{"formula": "Ti3Pt3Pb2Si", "sg": "P3m1", "xc": "PET-OMat-S (machine-learned potential)", "lowest optical phonon at the zone centre (negative if imaginary) [cm⁻¹]": 52.25, "mean lattice thermal conductivity at 300 K [W/(m K)]": 8.130, "lattice thermal conductivity across the c axis at 300 K [W/(m K)]": 8.497, "lattice thermal conductivity along the c axis at 300 K [W/(m K)]": 7.397, "mean lattice thermal conductivity at 300 K with a single isotope of each element [W/(m K)]": 8.182}
{"formula": "Sr2AlNbO6", "sg": "No. 225", "case": "biaxial ε∥ = +0.5%, (110) plane", "xc": "r2SCAN", "lowest optical phonon at the zone centre (negative if imaginary) [cm⁻¹]": 39.24, "mean electronic relative permittivity": 4.237, "long-wavelength refractive index (mean over directions)": 2.058}
{"formula": "GaAlP2", "sg": "R-3m", "case": "+2% biaxial strain in the (0001) plane", "xc": "GFN1-xTB (tight binding)", "lowest optical phonon at the zone centre (negative if imaginary) [cm⁻¹]": 49.94}
{"formula": "ordered CuTe0.5S0.5", "sg": "No. 36", "xc": "PBEsol", "lowest optical phonon at the zone centre (negative if imaginary) [cm⁻¹]": 38.43}